DFT results

| compound | symmetry | system | theory | BSE binding energy of the lowest singlet exciton [eV] | E(first bright exciton) − E(S_1) [meV] | splitting between the lowest singlet and the first non-dark singlet [meV] | total oscillator strength density of the lowest-lying bright exciton [per nm³] | polarization-maximized oscillator strength of the lowest bright excitonic transition [per nm³] |
|---|---|---|---|---|---|---|---|---|
| K3GeF7 | P4/mbm, #127 | gap: G0W0 | the Bethe-Salpeter equation (on r²SCAN's bands) | 1.406 | 0.000 | 0.000 | 0.67 | 1.0 |